Computed values

DFT (r2SCAN) run on platinum oxide (PtO) (#131) finished: permittivity at 633 nm (ε1) = 11, permittivity at 633 nm (ε2) = 2.8
DFT (r2SCAN) run on CsCl-type TmTl finished: permittivity at 633 nm (ε1) = -5.1, permittivity at 633 nm (ε2) = 25
r2SCAN + spin-orbit coupling run on indium selenide (In4Se3) (#58) (remark: The undoped crystal's own electrons and holes change the coefficient by 10 μV/K or more up to 10¹⁸ per cm³ at 600 K and up to 10¹⁹ at 900 K, and the second set's often at heavier doping and lower temperature too. Those values, of which some even have their sign reversed, hang on the gap, and on giving electrons and holes the same relaxation time. r2SCAN usually makes a gap too narrow. HSE06 gives these bands a gap of 0.59 eV) finished: undoped conductivity over relaxation time (300 K) = 0.00040 ×10¹⁸ per Ω m s, undoped conductivity over relaxation time (600 K) = 0.054 ×10¹⁸ per Ω m s, undoped conductivity over relaxation time (900 K) = 0.37 ×10¹⁸ per Ω m s
PBEsol+DMFT run on Ba2MnTeO6 (#225), under biaxial strain of +0.75% in the (001) plane (remark: not the ground state) finished: calculated band gap = 2.29 eV
HSE06+D3 run on Bi3SbTe6 (#12) finished: calculated band gap = 0.51 eV
r2SCAN+rVV10 run on C12H16N4O6S (#4) finished: mean electron mass = 4.00 m_e
r2SCAN+rVV10 with HSE06 band edges run on P42/mnm SnO2(110) on I-42d AgInSe2(101) finished: valence offset (film less substrate) = -3.14 eV, conduction offset (film less substrate) = -1.17 eV
DFT (LDA) run on Er3MgHg4 (Im-3m) finished: volume = 22.2 Å³/atom